Calculated properties

D023 HfAl3 was studied in r2SCAN, harmonic, where its lowest zone-centre optical mode frequency calculated with r2SCAN (negative if imaginary) equals 110 1/cm, its frequency of the top phonon branch at Γ at the r2SCAN level, ignoring LO-TO splitting equals 340 1/cm, its lowest wavenumber of the cell-doubling phonons calculated with r2SCAN (negative if imaginary) equals 66 1/cm, its r²SCAN minimum phonon frequency (negative if imaginary, otherwise set to 0) equals 0 1/cm, its max. phonon freq. (r2SCAN) equals 373 1/cm and its r²SCAN mean phonon frequency equals 233 1/cm.